Simulation summary

Q: What does DFT-r2SCAN give for Rb₃LiI₄ in Pm-3m, no. 221?
A: The computed band gap is 4.0 eV.

Task: estimate the r²SCAN+rVV10 result for SnNb₂O₆ in R3m, no. 160.
Answer: computed band gap 2.2 eV
Experiment gives SnNb2O6 (C2/c) an optical gap of 2.3 eV (powder, diffuse reflectance).

Q: What does DFT-HSE06 give for Sc(SO₄)Br in Pnma, no. 62?
A: The computed band gap is 4.9 eV.

Q: What does DFT (LDA) give for AuAg₂Ga in P-6m2, no. 187?
A: The computed band gap is 0.0 eV.